When the (20-1) surface of AgCu₃F₆ (silver copper fluoride) in C2/m, no. 12 (outermost layer 2 F, subsurface F, pattern: 1 of 2 that end so) is calculated with r2SCAN meta-GGA, the tensile surface stress τ averaged over in-plane directions is 1.1 N/m.
We ran HSE06 hybrid DFT on RbNiC₂N₂Cl in I4/mmm, no. 139 and found that its computed E_g (direct) is 4.21 eV.
We ran r²SCAN + SOC on valence-band holes in Hg₅Te₄S in R3m, no. 160 (remark: The undoped crystal's own electrons and holes change the coefficient by 10 μV/K or more up to 10¹⁹ per cm³ at 300 K, up to 10²⁰ at 600 K and up to 10²⁰ at 900 K, and the second set's often at heavier doping and lower temperature too. Those values, of which some even have their sign reversed, hang on the gap, and on giving electrons and holes the same relaxation time. r2SCAN usually makes a gap too narrow) and found that its thermoelectric power (TEP) at 900 K with doping of 1e+19 per cubic centimetre is 15 uV/K, its thermoelectric power (TEP) at 900 K with doping of 1e+20 per cubic centimetre is 117 uV/K and its thermoelectric power (TEP) at 900 K with doping of 1e+21 per cubic centimetre is 78 uV/K.
We ran r2SCAN meta-GGA on MgZnS2 in Cm (at 600 K) and found that its intragranular κ_lat along the a axis (grain size 100 nm) is 3.5 W/(m K), its phonon thermal conductivity in the b direction inside one 100 nm grain is 4.7 W/(m K) and its c-axis κ_ph within one 100 nm crystallite is 3.2 W/(m K).
We ran r2SCAN meta-GGA on monoclinic barium magnesium disilicate (remark: without LO-TO splitting) and found that its highest Γ-point phonon frequency is 977 cm^-1.
When Pt3Al4Si4 in Ibam is calculated with r2SCAN meta-GGA, the rms Fermi velocity is 5.52 10⁵ m/s, the plasma frequency along the a axis is 3.96 eV, the plasma frequency ω_p along b is 2.04 eV and the plasma energy along the c direction is 3.09 eV.
When NbIrGa intermetallic in P-6m2, no. 187 is calculated with r2SCAN meta-GGA, the per-atom electron population of the occupied Ga(4p) states is 2.3 and the occupied Ga 4p band center relative to the Fermi level is -3.65 eV.
We ran r²SCAN+D3(BJ) on C4H12Br2CuN20 in P4nc and found that its hole eff. mass (directional harmonic avg.) is 1.142 mₑ, its G_Hill is 5.01 GPa, its Young's modulus (Voigt–Reuss–Hill average) is 13.73 GPa, its second-order elastic constant C11 is 28.24 GPa, its second-order elastic constant C12 is 22.10 GPa and its second-order elastic constant C13 is 9.56 GPa.
We ran r²SCAN+rVV10 with HSE06 band edges on a fluorine-on-sulfur antisite defect (F_S) in AsSF in P2₁/m, no. 11 (Δμ at the growth limit of lowest defect ΔH_f) and found that its formation energy at the VBM for charge state +1 is 0.37 eV, its formation energy at the VBM for charge state 0 is 1.20 eV and its formation energy at the VBM for charge state -1 is 3.28 eV.
We ran r²SCAN+rVV10 on Bi₈Te₉ (bismuth telluride) in R-3m, no. 166 and found that its bismuth phonon band centre is 70 cm^-1 and its tellurium phonon band centre is 90 cm^-1.
When Na₂EuF₆ (sodium europium fluoride) in Amm2, no. 38 is calculated with HSE06 hybrid DFT, the computed single-spin-channel band gap is 9.07 eV.
When CdGa5O8 in F-43m is calculated with r2SCAN meta-GGA, the crystal density is 6.26 g/cm³, the energy relative to competing phases is 127 meV/atom, the cohesive energy (E_coh) is 4.54 eV/atom and the total density of states (TDOS) at E_F is 0.09 per eV per atom.